DFT results

Calculations on Ba₃CrSn₂O₉ [C2/m] with r2SCAN+U yield an antiferromagnetic ordering temperature of 3.9 K, a molecular-field ordering temperature of 6.0 K, a paramagnetic Curie temperature θ_p of -4.5 K, an energy span of the magnon dispersion of 1.7 meV, a maximum magnon velocity v_max of 1.0 km s⁻¹ and a minimum magnon velocity v_min of 0.43 km s⁻¹. Calculations on Ca2MnPt7P3 [I-4m2] with r²SCAN yield a d ln M/d ln V of 0.18 and a bulk modulus (K) of 164 GPa.